Simulation summary

According to r2SCAN, the strontium calcium germanide SrCaGe (Pnma) has a ΔE_f of -0.73 eV atom⁻¹. According to r2SCAN+rVV10, SnRb4SiTe6 (P1) has a Sn-site V_zz of -10.1 ×10²¹ V/m², an asymmetry parameter η of the Sn EFG tensor of 0.94, a Si-site V_zz of 2.56 ×10²¹ V/m² and an asymmetry parameter η of the Si EFG tensor of 0.92. At the r2SCAN+rVV10 shifted to the HSE06 gap level, the potassium cerium mercury sulfide K2CeHgS4 (P2/m) shows a calculated optical absorption onset relative to E_g of 0.35 eV, a direct optical absorption onset E_onset at 10 μm⁻¹ of 2.04 eV, a direct absorption coefficient at 589 nm of 11 per μm and a limiting efficiency of a 0.5-micrometre-thick solar cell based on the direct absorption spectrum of 20.7 %. At the r2SCAN+rVV10 level, ScSBr (Pmmn) shows a distance to the convex hull of 0.0 meV atom⁻¹, a cohesive energy of 5.03 eV atom⁻¹ and a crystallographic density D_x of 3.43 g/cc. According to r2SCAN+rVV10 with HSE06 band edges, a bilayer with ZrSeS on top of WSSe (remark: this method failed a lab check: barrier for holes) has a valence band lineup (bottom layer measured from the top layer) of 0.988 eV. At the r2SCAN+U level, LaCoSeO6 (P312) shows a static ε_r of 14.5. According to r2SCAN+rVV10, C12H10Br2FeN2O6 (P21/c) has an elastic constant C11 of 41.2 GPa, an elastic constant C12 of 15.0 GPa, an elastic constant C13 of 17.6 GPa, an elastic constant C22 of 82.7 GPa, an elastic constant C23 of 16.4 GPa and an elastic constant C33 of 37.4 GPa. At the r2SCAN+rVV10 level, the La-Au-Bi compound LaAuBi2 (I4/mmm) shows a shear modulus G of 22.7 GPa, an E-modulus of 61.3 GPa, a Poisson coefficient of 0.35, a crystallographic density D_x of 11.3 g/cc, a bulk modulus B of 66.3 GPa and an A_U of 0.81. At the HSE06 with spin–orbit coupling level, holes in the valence band of zinc tin telluride Zn2SnTe4 (P-42m) shows a Seebeck coefficient at room temperature and a carrier concentration of 1e+18 cm⁻³ of 331 μV/K, a Seebeck coefficient at room temperature and a carrier concentration of 1e+19 cm⁻³ of 182 μV/K, a Seebeck coefficient at room temperature and a carrier concentration of 1e+20 cm⁻³ of 94 μV/K and a Seebeck coefficient at room temperature and a carrier concentration of 1e+21 cm⁻³ of 38 μV/K. At the mBEEF level, the (010) surface of Ti3Se (Cmcm) (9.4 Å film) shows a DOS near E_F (about ±0.2 eV) of 1.083 states/eV per atom. At the r2SCAN level, the Y-Zn-Al compound Y2ZnAl3 (Fmmm) shows an average QTAIM atomic volume of Y of 16.8 Å³, an average QTAIM atomic volume of Zn of 24.7 Å³ and an average QTAIM atomic volume of Al of 22.3 Å³. According to r2SCAN, CaIr3B2 (P6/mmm) has a ΔE_f of -0.65 eV atom⁻¹. At the r2SCAN level, double perovskite WMgBa2O6 shows an energy of the self-trapped electron level below the conduction band edge of 1.27 eV, an E_ST (electron) of 0.35 eV and a small electron polaron binding energy on a metal or metalloid site of 0.35 eV. According to r2SCAN+rVV10 shifted to the HSE06 gap, the thallium yttrium uranium sulfide Tl2Y2US6 (C2/m) has a principal refractive index at 589 nm (axis nearly normal to the ab plane) of 2.36, a 589 nm refractive index along an indicatrix axis inclined at 6° to a of 2.40 and a refractive index at 589 nm for light polarized at 3° to b of 2.42. According to r2SCAN+U, the lithium iron plutonium oxide Li2FePuO6 (R3) has a N_v at room temperature of 3.2e+20 cm^-3, an energy separation to the next valence band of the same spin of 0.00 eV and an energy offset to the valence-band maximum of the other spin channel of 0.30 eV. According to HSE06 with spin–orbit coupling, L12 Al3Lu (Pm-3m) has a S_undoped(300 K) of 1 μV/K, a S_undoped(600 K) of 1 μV/K and a S_undoped(900 K) of 1 μV/K. According to r2SCAN, the beryllium mercury zinc telluride BeHg2ZnTe4 (R3m) (remark: without LO-TO splitting) has an ω_max(Γ) of 458 cm⁻¹. According to r2SCAN with spin–orbit coupling, holes in the valence band of potassium uranium oxide K2UO4 (I4/mmm) has a Seebeck coefficient at 600 K and a carrier concentration of 1e+18 cm⁻³ of 727 μV/K, a Seebeck coefficient at 600 K and a carrier concentration of 1e+19 cm⁻³ of 529 μV/K, a Seebeck coefficient at 600 K and a carrier concentration of 1e+20 cm⁻³ of 332 μV/K and a Seebeck coefficient at 600 K and a carrier concentration of 1e+21 cm⁻³ of 150 μV/K. According to r2SCAN+rVV10, the manganese platinum selenide Mn2PtSe6 (C2/m) (for T = 300 K) has an upper cut-off frequency enclosing 50% of the integrated spectral thermal conductivity κ(ω) for 100 nm grains of 66 cm⁻¹ and an upper cut-off frequency enclosing 90% of the integrated spectral thermal conductivity κ(ω) for 100 nm grains of 114 cm⁻¹. According to r2SCAN+rVV10, Ge–Sb–Se–S glass (22 at.% Ge, 13 at.% Sb, 21 at.% Se and 44 at.% S) (remark: a learned potential made the glass) has a mass density ρ_m of 3.57 g/cc. At the HSE06 level, the barium tin vanadium chloride BaSn2VCl8 (P-1) shows a largest absolute integrated magnetization in any V atomic sphere of 2.48 μB. At the PBE0 level, the (C(Si) + B(Si)) complex in α-quartz SiO2 (P3_221) shows a pairing energy (positive means attraction) for B(Si) (q = 0) + C(Si) (q = 0) → (B(Si)-C(Si)) (q = 0) of 1.00 eV and a pairing energy (positive means attraction) for B(Si) (q = -1) + C(Si) (q = 0) → (B(Si)-C(Si)) (q = -1) of -0.16 eV. According to r2SCAN, wurtzite ZnO (+1% [1-100] uniaxial strain) has a calculated bandgap energy of 1.22 eV. Experimentally, unstrained ZnO (P63mc) has a band gap of 3.44 eV (0 K, direct). According to MACE-MPA-0 (machine-learned potential), the calcium cobalt nickel nitride Ca2CoNiN2 (Pmmm) has a volume of 14.9 Å3/atom.